Q: What does DFT (r2SCAN) give for BaAg2Sn2 (I4/mmm)?
A: The unscreened plasma energy of the conduction electrons is 5.15 eV, the lowest unscreened intraband plasma energy over electric-field directions is 4.64 eV, the solar absorptivity of the opaque material is 47 %, the VLT (10 nm film) is 33 % and the mean imaginary part of the interband dielectric function from 800 to 2500 nm is 10.

Task: estimate the r²SCAN+rVV10 result for rhombohedral K4NaPa3Se8 (R-3m).
Answer: ⟨V_Bader⟩(K) 21.4 Å³, ⟨V_Bader⟩(Na) 9.4 Å³, ⟨V_Bader⟩(Pa) 22.0 Å³ and ⟨V_Bader⟩(Se) 38.8 Å³

Task: estimate the DFT (r2SCAN) result for hexagonal AsCrZr (P-62m).
Answer: Drude plasma energy ħΩ_p 1.85 eV, rms band velocity at the Fermi level 1.75 ×10⁵ m/s, λ × ρ0 32.4 ×10⁻¹⁶ Ω m², smallest principal plasma frequency 1.35 eV, ωp,max 2.57 eV and product of resistivity and electron mean free path along the most favourable axis 18.8 ×10⁻¹⁶ Ω m²

Q: What does HSEsol give for tetragonal B4Se4Si (I-4)?
A: The computed smallest direct gap is 2.88 eV, the computed E_gap with SO coupling is 1.85 eV, the mass per unit volume is 4.77 g cm⁻³ and the energy above the convex hull of competing phases is 227 meV per atom.

Task: estimate the DFT-PBEsol result for Zn substituting for Cu in GdAuCu4 (F-43m) (1 in 16).
Answer: DOS within ~0.4 eV of EF 0.482 states/eV per atom, spin polarization around the Fermi energy -9.55 %, total spin magnetic moment of the cell 28.3 μ_B and largest single-site spin moment (m_max) 6.982 μ_B

Task: estimate the DFT (r2SCAN) result for orthorhombic Ni5Sn2Sr (Immm).
Answer: Vzz(Sr) 5.14 ×10²¹ V/m², asymmetry parameter of the electric field gradient at Sr 0.67, magnitude of e²qQ/h at the Sr site 37.9 MHz, highest-frequency Sr NQR line 6.09 MHz, Vzz(Sn) -11.0 ×10²¹ V/m² and asymmetry parameter of the electric field gradient at Sn 0.67

Task: estimate the hybrid DFT (HSE06) result for Ti on Hf's site next to Y on Hf's site in HfO2 (Pca21) (remark: the host may rearrange around Ti_Hf–Y_Hf(+1)).
Answer: net spin magnetic moment ms at defect charge +1 2 μ_B

Q: What does r²SCAN+rVV10 give for γ-InSe?
A: The bulk-to-shear modulus ratio is 1.82, the longitudinal sound velocity vL is 2.98 km s⁻¹, the transverse elastic wave velocity vt is 1.68 km s⁻¹, the average speed of sound is 1.87 km s⁻¹, the θD is 180 K and the κL,min is 0.37 W/m·K.
In experiments on InSe (hexagonal), the Debye temperature is 190 K.